Compound & Symmetry & Theory & Lowest optical phonon frequency at Γ (imaginary shown as negative) [cm⁻¹] & Average linear thermal expansion coefficient at 300 K [×10⁻⁶ K⁻¹] & Average Grüneisen parameter at 300 K & C_p(300 K) [J/(mol K)] & 298.15 K entropy [J/(mol K)] \\
\hline
purple plague (AuAl2) & Fm-3m & PET-OMAD-S (machine-learned potential) & 221.3 & 11.58 & 1.678 & 69.78 & 91.17 \\